Computed values

Task: estimate the r2SCAN result for MgHgS2 (space group I-42d).
Answer: volume of the conventional unit cell 387.7 Å³, number of formula units Z 4 and volume per atom 24.23 Å³